crystal; theory; d_min (film–substrate) [Å]; dipole-induced potential shift at the interface [eV]
P42/mnm RuO2(100) on Pm-3m BaZrO3(100), fit 3; r2SCAN+rVV10; 1.81; 0.914